DFT results

InAlN (37.5% In)/InGaN (18.75% In) heterostructure grown on In₀.₁₈₇₅Ga₀.₈₁₂₅N(101̄0)
functional: HSE06 with spin–orbit coupling
computed bandgap of the first layer: 2.841 eV
computed bandgap of the second layer: 2.399 eV

Ge/Si0.40625Ge0.5Sn0.09375 on Ge(001)
functional: HSE06 with spin–orbit coupling
computed bandgap of the first layer: 0.716 eV

LaLuO₃/Ba₀.₅Pb₀.₅HfO₃ heterostructure grown on Ba₀.₅Pb₀.₅HfO₃(001)
functional: a dielectric-dependent hybrid with spin–orbit coupling
computed bandgap of the first layer: 6.609 eV
computed bandgap of the second layer: 4.485 eV

BaTiO3/KNbO3 on SrTiO3(001)
functional: a dielectric-dependent hybrid with spin–orbit coupling
computed bandgap of the first layer: 3.203 eV
computed bandgap of the second layer: 2.983 eV